Calculated properties

crystal & symmetry & method & remark & result \\
\hline
MnAsO4 & P21/c & DFT-r2SCAN & - & net moment m per formula unit 0.00 μ_B \\
Na8Mg9Al6SiP16 & Cm & DFT-r2SCAN & - & magnetic moment per formula unit 0.00 μB \\
VW$_2$O$_6$ & #136 & DFT-r2SCAN & - & net moment 0.00 μB/formula unit \\
SbPo & #225 & r2SCAN+rVV10 & - & net moment per formula unit 0.00 μB \\
Ni7In2Si8O26 & P-1 & r2SCAN+U & the magnetic order is undecided & total magnetic moment 14.00 μB/formula unit \\
LiLaTi2O6 & R32 & DFT-r2SCAN & - & total moment μ$_{tot}$ 0.00 μB per formula unit \\
SbS & #14 & r2SCAN+rVV10 & - & total spin moment 0.00 μB per formula unit \\
PtGeS & Pmn21 & DFT-r2SCAN & - & magnetic moment 0.00 μB/formula unit \\
TaV$_5$C$_6$ & #12 & DFT-r2SCAN & - & total magnetic moment per formula unit 0.00 μB \\
CaPdSn$_2$ & #63 & DFT-r2SCAN & - & total spin moment 0.00 μB/formula unit \\
Ti$_2$Sb & #139 & DFT-r2SCAN & - & magnetic moment 0.00 μB/formula unit \\
Zr$_2$OsIrSb & #156 & DFT-r2SCAN & - & magnetic moment 0.00 μB per formula unit \\
Ba$_3$ZnO$_4$ & #25 & DFT-r2SCAN & - & net moment per formula unit 0.00 μB \\
KMo2OF5 & I222 & DFT-r2SCAN & - & total magnetic moment 0.00 μB per formula unit \\
MgLa2FeSe3S3 & R3 & DFT-PBEsol & another spin order may be lower & magnetic moment per formula unit 1.72 μB \\
InAl$_3$As$_4$ & #215 & HSEsol & - & net moment 0.00 μB/formula unit \\